Q: What does PBE0 give for α-calcium metal?
A: The volume of the unit cell (4 atoms) is 174.8 Å³.

Task: estimate the r2SCAN meta-GGA result for Cu2CdGeTe2S2 in No. 31.
Answer: unit cell volume (Z = 2) 382.1 Å³

Q: What does r2SCAN meta-GGA give for TaCoNiPt in No. 216?
A: The unit cell volume is 210.7 Å³, the number of atoms in the cell is 16 and the volume per atom is 13.17 Å³.

Task: estimate the HSE06 hybrid DFT result for tantalum diphosphide in No. 12.
Answer: volume of the conventional unit cell 188.7 Å³ and number of formula units Z 4

Task: estimate the PET-OMat-S (machine-learned potential) result for MgCd2Hg2S5 in No. 119.
Answer: unit cell volume 516.2 Å³, number of atoms in the cell 20 and volume per atom 25.81 Å³

Q: What does r2SCAN+rVV10 give for Ca4IrN3 in No. 12?
A: The unit cell volume (Z = 2) is 285.8 Å³ and the volume per atom is 17.86 Å³.

Task: estimate the BEEF-vdW result for Ba2Zn4AlGaPb2 in Amm2.
Answer: volume of the conventional unit cell 527.7 Å³, number of formula units Z 2 and volume per atom 26.38 Å³

Task: estimate the GGA-PBEsol result for Ni6CuAl in No. 123.
Answer: unit cell volume (Z = 1) 85.99 Å³

Q: What does GGA-PBEsol give for CaCu2SiSe4 in I-42m?
A: The unit-cell volume (16 atoms) is 362.0 Å³.

Task: estimate the DFT-LDA result for TiSi in Cmmm.
Answer: unit cell volume (Z = 2) 55.16 Å³

Q: What does GGA-PBEsol give for RuAl2 in Pnma?
A: The unit-cell volume (Z = 4) is 165.8 Å³ and the volume per atom is 13.81 Å³.

Task: estimate the r2SCAN-L result for Sc2NS in No. 166.
Answer: unit cell volume (hexagonal axes, 12 atoms) 171.5 Å³ and volume per atom 14.29 Å³

Task: estimate the r2SCAN meta-GGA result for rock salt indium(II) telluride.
Answer: unit cell volume (Z = 4) 241.8 Å³

Task: estimate the MACE-MPA-0 (machine-learned potential) result for ScAlN2 in No. 227.
Answer: volume of the unit cell (64 atoms) 642.1 Å³ and volume per atom 10.03 Å³

Task: estimate the r2SCAN meta-GGA result for Na2CdGeO4 in I-4.
Answer: unit cell volume 232.0 Å³ and number of atoms in the cell 16

Q: What does r2SCAN meta-GGA give for Si3BAs5 in No. 12?
A: The volume of the unit cell is 791.3 Å³ and the number of formula units Z is 4.

Task: estimate the r2SCAN meta-GGA result for Li2LuYFe2H12 in P-4m2.
Answer: unit cell volume (18 atoms) 141.7 Å³

Task: estimate the r2SCAN meta-GGA result for TaNb3O8 in No. 65 (remark: doubtful: this method may have relaxed the cell to another structure than the given one).
Answer: unit cell volume (24 atoms) 283.4 Å³

Task: estimate the GGA-PBEsol result for Sc2ZnN in P63/mmc.
Answer: unit cell volume (Z = 2) 123.2 Å³ and volume per atom 15.40 Å³

Task: estimate the GGA-PBEsol result for La6In2GaGe in No. 22.
Answer: cell volume V (Z = 4) 1148 Å³

Task: estimate the r2SCAN+rVV10 result for LiInGeO4 in P4122.
Answer: cell volume V 300.7 Å³ and number of atoms in the cell 28

Task: estimate the GGA-PBEsol result for Ba3Te2O9 in No. 166.
Answer: volume of the conventional unit cell (hexagonal axes) 599.1 Å³, number of atoms in the cell 42 and volume per atom 14.26 Å³

Task: estimate the r2SCAN meta-GGA result for Fe2Co8Ni5Pd in No. 8.
Answer: unit-cell volume (Z = 2) 355.8 Å³

Q: What does GGA-PBEsol give for MgCo6Si6 in No. 191?
A: The conventional cell volume (13 atoms) is 150.4 Å³.